First-principles data

Q: What does r2SCAN+rVV10 give for beta-ThCl4?
A: The avg. Bader vol. (Th) is 19.1 Å³ and the avg. Bader vol. (Cl) is 29.0 Å³.

Task: estimate the r2SCAN result for Y3InC in Pm-3m (remark: metallic, and in good metals electrons carry most of the heat).
Answer: Pugh's ductility index (B/G) 1.19, longitudinal wave velocity 5.67 km/s, transverse speed of sound 3.57 km/s, average acoustic velocity 3.93 km/s, T_Debye 407 K and minimum phonon thermal conductivity 0.86 W m-1 K-1

Task: estimate the r2SCAN result for SnGeO4 in Cmmm (at 600 K).
Answer: lattice thermal conductivity κL in the a direction 16 W m-1 K-1, lattice thermal conductivity κl in the b direction 11 W m-1 K-1 and lattice thermal conductivity along the c axis 17 W m-1 K-1

Task: estimate the r2SCAN result for Co5Ga in C2/m.
Answer: logarithmic volume derivative of the magnetic moment 0.47 and bulk modulus of elasticity 188 GPa